ZnGePAs (space group R3m, no. 160) was studied in HISS, where its lowest q = 0 optical phonon frequency ν_opt (minus sign if imaginary) equals 74.75 1/cm.